Calculated properties

monoclinic NbTeSe4 in C2/c by rev-vdW-DF2 → cell volume V 611.6 Å³, number of formula units Z 4